Computed values

intermetallic Ti2Cu3 (space group P4/nmm, No. 129)
functional: r2SCAN meta-GGA
unit cell volume (Z = 2): 135.4 Å³

BiCl3 (space group R-3)
functional: r2SCAN+D4
volume of the conventional unit cell (hexagonal axes, Z = 6): 761.0 Å³

GaPSZn (space group R3m, No. 160)
functional: DFT (PBEsol)
unit cell volume (hexagonal axes): 236.7 Å³
number of atoms in the cell: 12

hübnerite (manganese tungsten oxide)
functional: AM05
volume of the conventional unit cell (Z = 2): 134.3 Å³